Computed values

crystalline Ta3Ni on top of amorphous ZrO2, interfacial oxygen 4.5 nm⁻²; DFT (r2SCAN) (remark: a learned potential made the glass); work function of the parted electrode 4.857 eV; unrelaxed work of separation 3.661 J/m²
CoGa on top of amorphous HfO2; DFT (r2SCAN) (remark: a learned potential made the glass); work function of the parted electrode 4.331 eV; unrelaxed work of separation 0.979 J/m²
largely disordered NiY on amorphous Al2O3 with 2 O/nm² between them; DFT (r2SCAN) (remark: a learned potential made the glass); work function of the parted electrode 2.904 eV; unrelaxed work of separation 3.721 J/m²
largely disordered AlTl on top of amorphous ZrO2, interfacial oxygen 4.5 nm⁻²; DFT (r2SCAN) (remark: a learned potential made the glass); work function of the parted electrode 4.899 eV
Pb on amorphous HfO2; DFT (r2SCAN) (remark: a learned potential made the glass); work function of the parted electrode 3.845 eV; unrelaxed work of separation 0.238 J/m²
CoNb on top of amorphous ZrO2; DFT (r2SCAN) (remark: a learned potential made the glass); work function of the parted electrode 3.923 eV; unrelaxed work of separation 3.003 J/m²
crystalline Hf3ZrC4 on top of amorphous ZrO2, interfacial oxygen 4.5 nm⁻²; DFT (r2SCAN) (remark: a learned potential made the glass); work function of the parted electrode 4.820 eV
InRu on top of amorphous HfSiO4; DFT (r2SCAN) (remark: a learned potential made the glass); work function of the parted electrode 4.124 eV; unrelaxed work of separation 0.321 J/m²
La3Os on top of amorphous ZrO2; DFT (r2SCAN) (remark: a learned potential made the glass); work function of the parted electrode 2.687 eV
crystalline Zr3Cd on top of amorphous Al2O3; DFT (r2SCAN) (remark: a learned potential made the glass); work function of the parted electrode 3.846 eV; unrelaxed work of separation 2.993 J/m²
Cd3Hf on top of amorphous HfO2; DFT (r2SCAN) (remark: a learned potential made the glass); work function of the parted electrode 3.663 eV; unrelaxed work of separation 1.550 J/m²
AuCr on top of amorphous HfO2; DFT (r2SCAN) (remark: a learned potential made the glass); work function of the parted electrode 4.29 eV; unrelaxed work of separation 1.60 J/m²